Calculated properties

Formula & Symmetry & Case & Method & Result & measured \\
\hline
ScAuZn$_{11}$ & C2/m & - & r2SCAN & real part ε$_{1}$ of the complex permittivity for 633 nm light -6.0; imaginary relative permittivity (2nk) at 633 nm 24 & - \\
C12H18CdN2O6 & C2/c & - & r²SCAN+rVV10 & electric field gradient (EFG) V$_{zz}$ at nitrogen nuclei -9.28 ×10²¹ V/m²; asymmetry parameter of the electric field gradient at N 0.85; N quadrupolar coupling constant C$_{Q}$ (absolute value) 4.58 MHz; frequency of the uppermost N NQR line 4.42 MHz; electric field gradient (EFG) V$_{zz}$ at cadmium nuclei 6.95 ×10²¹ V/m²; asymmetry parameter of the electric field gradient at Cd 0.79 & - \\
TiV$_{5}$Pd$_{3}$ & Fmm2 & - & r2SCAN & average volume per atom 14.3 Å³/atom & - \\
TiMo$_{5}$Ir$_{2}$ & P$\bar{4}$m2 & - & MACE-MPA-0 (machine-learned potential) & C44 49.00 GPa; VRH Poisson's ratio 0.372; aggregate compressional wave velocity V$_{P}$ 5.114 km s⁻¹; speed of sound (shear waves, polycrystal) 2.310 km s⁻¹; θ$_{D}$ from elastic constants 313.2 K & - \\
Tl$_{2}$GaCrO$_{6}$ & C2/m & - & r2SCAN & Tl 6s orbital occupancy per atom 0.8; occupied Tl 6s band center relative to the Fermi level -6.30 eV; Tl 6p orbital occupancy per atom 0.7; occupied Tl 6p band center relative to the Fermi level -4.14 eV; Ga 4s orbital occupancy per atom 0.5; occupied Ga 4s band center relative to the Fermi level -7.03 eV & - \\
Bi$_{2}$HgPdO$_{6}$ & R3 & - & r2SCAN & energy above the hull (EAH) 83 meV/atom; atomization energy per atom 3.43 eV/atom; mass density 9.62 g/cm3; SOC-corrected formation energy -0.721 eV/atom & - \\
NbS4 & C2/c & at 300 K & r²SCAN+rVV10 & phonon frequency below which 50% of the heat is carried for a grain size of 100 nm 76 cm-1; phonon frequency below which 90% of the heat is carried for a grain size of 100 nm 138 cm-1 & - \\
MoMn$_{2}$Al$_{5}$ & I4/mmm & - & PBEsol & formation energy -0.23 eV/atom & - \\
Ti$_{8}$CN$_{7}$ & Fm$\bar{3}$m & (111) slab, outermost layer a half layer of Ti, subsurface CN$_{3}$ and, on the other side, outermost layer a half layer of Ti, subsurface 4 N & r2SCAN & average surface energy 3.40 J m-2; mean direction-averaged surface stress (tensile positive) -0.2 N/m & - \\
Ba2SnS3 & C2/c & - & PET-OMAD-S (machine-learned potential) & average volume per atom 29.7 Å³/atom & - \\
K$_{2}$CaMnBr$_{6}$ & R$\bar{3}$ & - & r²SCAN+U+rVV10 shifted to the HSE06 gap & n$_{⊥c}$ (λ = 589 nm) 1.80; refractive index at 589 nm for light polarized along c 1.79 & - \\
Cs$_{2}$NaGaBr$_{6}$ & Fm$\bar{3}$m & - & r2SCAN & mass density 4.231 g/cm3; average nearest-neighbor distance ⟨d$_{NN}$⟩ 2.856 angstrom; unit cell dimension a 10.96 angstrom; average distance from the Ga site to its 6 nearest neighbors 2.554 angstrom & - \\
Ti$_{3}$Rh$_{4}$Cu & R$\bar{3}$m & - & r2SCAN & unscreened plasma frequency 3.02 eV; Fermi velocity v$_{F}$ (rms) 2.73 ×10⁵ m/s; ρ$_{0}$ × λ 17.1 ×10⁻¹⁶ Ω m²; ω$_{p}$,min 2.61 eV; maximum plasma frequency 3.20 eV; ρ × λ (best axis) 15.2 ×10⁻¹⁶ Ω m² & - \\
CaPt$_{4}$Ge$_{12}$ & Im$\bar{3}$ & - & r2SCAN & electric field gradient (EFG) V$_{zz}$ at calcium nuclei 0.00 ×10²¹ V/m²; electric field gradient (EFG) V$_{zz}$ at germanium nuclei 3.98 ×10²¹ V/m²; asymmetry parameter of the electric field gradient at Ge 0.61; Ge quadrupolar coupling constant C$_{Q}$ (absolute value) 18.9 MHz; frequency of the uppermost Ge NQR line 3.05 MHz & - \\
Mg4In2N & I41/amd & - & r2SCAN & mean onsite force constant of the magnesium atoms 81 N/m; mean onsite force constant of the indium atoms 84 N/m; mean onsite force constant of the nitrogen atoms 139 N/m & - \\
junction between magnesium sulfide and zinc selenide, pseudomorphic on GaAs(110) & - & - & HSE06 + spin-orbit coupling & CBO (ZnSe − MgS) -0.597 eV; VBO (MgS − ZnSe) -1.617 eV; theoretical E$_{g}$(MgS) 4.532 eV; theoretical E$_{g}$(ZnSe) 2.318 eV & - \\
SrPt$_{4}$P$_{6}$ & C2/c & Y-for-Sr substitution ($\mathrm{Y_{Sr}}$), 1 of 4 replaced & PBEsol & substitutional energy -0.09 eV & - \\
HfNbSi2P2 & P4mm & - & r2SCAN & worst-axis ρ$_{0λ}$ 63.0 ×10⁻¹⁶ Ω m² & - \\
CsNaMnAs2O6 & P21/c & - & r²SCAN+U & net spin moment 0.00 μB/atom & - \\
SbTe$_{2}$ & Cmce & - & r²SCAN+rVV10 & compression modulus 42 GPa & - \\
In$_{2}$AlGaP$_{3}$As & Cm & +1% isotropic strain within the (010) plane & SCAN & theoretical electronic band gap 1.16 eV & - \\
Se & C2/m & at 4 GPa & vdW-DF2 & theoretical electronic band gap 0.00 eV & Se (hexagonal tellurium structure) at ambient pressure: band gap 1.8 eV (298 K) \\
Ba2Zr6O13 & C2/m & - & r2SCAN & PDOS(E$_{F}$) of barium 5d orbitals per eV per atom of Ba 0.030; PDOS(E$_{F}$) of zirconium 4d orbitals per eV per atom of Zr 0.21; PDOS(E$_{F}$) of oxygen 2p orbitals per eV per atom of O 0.016 & - \\
Ba$_{2}$CaIn$_{2}$Bi$_{4}$ & C2/m & - & r²SCAN+rVV10 & unscreened plasma frequency 3.07 eV; Fermi velocity v$_{F}$ (rms) 7.96 ×10⁵ m/s; ρ$_{0}$ × λ 44.3 ×10⁻¹⁶ Ω m²; ω$_{p}$,min 0.86 eV; maximum plasma frequency 3.86 eV; ρ × λ (best axis) 30.9 ×10⁻¹⁶ Ω m² & - \\